First-principles data

Task: estimate the r²SCAN result for NbBi3O7 (C222_1, no. 20).
Answer: gap slope with pressure -17.6 meV/GPa, calculated gap slope with log volume 2.08 eV, calculated least direct gap slope with log volume 0.83 eV and hydrostatic bulk modulus 118 GPa

Q: What does r2SCAN with HSE06 band edges give for O vacancy in delafossite AgScO2 (R-3m) (remark: further charges may be stable)?
A: The zero phonon line (electron capture at charge +1) is 1.84 eV, the relaxation energy (electron capture at charge +1) is 0.44 eV, the mean phonon energy (electron capture at charge +1) is 42 meV, the lower bound on the Huang Rhys factor (electron capture at charge +1) is 10.3, the classical barrier to nonradiative capture (electron capture at charge +1) is 1.12 eV and the emission peak if radiative (electron capture at charge +1) is 1.40 eV.

Task: estimate the HSE06 result for LiClF4 (I-4).
Answer: calculated band gap 5.60 eV

Q: What does r2SCAN+rVV10 give for PbCa3Br6Cl2 (C2/m, no. 12)?
A: The distance to the next valence band is 0.55 eV.

Task: estimate the r²SCAN result for Hf10MnSb5 (I422).
Answer: magnetic moment 0.00 μB/atom

Task: estimate the r²SCAN result for Al2GaCu2Ba (Cmcm, no. 63).
Answer: elastic constant (C44) 63.9 GPa, elastic constant (C55) 58.3 GPa and elastic constant (C66) 45.3 GPa

Q: What does r2SCAN+rVV10 give for UCr2K2Te6 (C2/m, no. 12)?
A: The electron density of states mass is 1.5 m_e, the effective density of conduction states at 300 K is 4.8e+19 per cm³, the distance to the next conduction band of its spin is 0.47 eV, the distance to the conduction bottom of the other spin is 1.20 eV, the hole mass is 1.3 m_e and the hole density of states mass is 2.1 m_e.

Task: estimate the r2SCAN+rVV10 result for SnTlLiSe2 (C2/m, no. 12).
Answer: electron effective mass 0.31 m_e

Task: estimate the WC result for RbBaAs (P63/mmc).
Answer: formation energy -0.76 eV/atom

Q: What does r²SCAN give for IrLaSi2 (Cmcm, no. 63)?
A: The colour CIELAB (L*) is 74, the colour CIELAB (a*) is -1, the colour CIELAB (b*) is 8 and the colour CIELAB (C*) is 8.

Q: What does HSE06 give for a neutral O monovacancy (V_O) in CsSbTeO6 (P312, no. 149) (oxygen chemical potential at its upper limit)?
A: The formation energy is 2.72 eV.

Q: What does r²SCAN give for Ag3PdLa3 (Imm2, no. 44)?
A: The states at the Fermi level per eV per atom of its element (La 5d) is 1.34, the states at the Fermi level per eV per atom of its element (La 4f) is 0.12, the states at the Fermi level per eV per atom of its element (Pd 4d) is 0.11 and the states at the Fermi level per eV per atom of its element (Ag 4d) is 0.050.

Q: What does r2SCAN+rVV10 give for C14H8CuN6O2 (P-1, no. 2)?
A: The elastic constant (C44) is 4.6 GPa, the elastic constant (C55) is 6.3 GPa, the elastic constant (C66) is 15.8 GPa, the elastic constant (C14) is 4.0 GPa, the elastic constant (C15) is -0.1 GPa and the elastic constant (C16) is -5.8 GPa.

Q: What does DD-RSH-CAM give for a F atom occupying an O lattice site (F_O) in inverse perovskite Sr3GeO (Pnma, no. 62)?
A: The transition level above valence band (+1/0) is 0.66 eV and the transition level below conduction band (+1/0) is 0.00 eV.

Task: estimate the r2SCAN+rVV10 with HSE06 band edges result for 1L-PtTe2 supported on graphite (remark: this method failed a lab check: a barrier's change between two contacts, against spectra).
Answer: electron barrier 0.528 eV and hole barrier 0.123 eV

Task: estimate the r²SCAN result for Rh2PdS4 (Fd-3m, no. 227).
Answer: formation energy -0.53 eV/atom